formula	symmetry	theory	result
HfZr2Nb2C2N3	Imm2	PBEsol	cell volume V 229.6 Å³; number of formula units Z 2
monoclinic CdO6Sr2Te	C2/m, No. 12	r²SCAN	cell volume V 275.4 Å³; number of formula units Z 2
cubic LiPbRhTi	F-43m, No. 216	r²SCAN	cell volume V 257.2 Å³; number of atoms in the cell 16
orthorhombic H2O	C222_1, No. 20	HSE06+D3	cell volume V 204.7 Å³; number of formula units Z 8
cubic AuBr6GaRb2	Fm-3m, No. 225	PBEsol	cell volume V 1202 Å³; number of atoms in the cell 40
BaAu2SnSe4	I222	HSE06	cell volume V 483.0 Å³; number of formula units Z 2
trigonal GeSe6Sn2	P-31m, No. 162	LDA	cell volume V (Z = 1) 217.2 Å³; volume per atom 24.13 Å³
tetragonal CrFe5Pd2	I4/mmm, No. 139	PET-OMat-S (machine-learned potential)	cell volume V (16 atoms) 204.0 Å³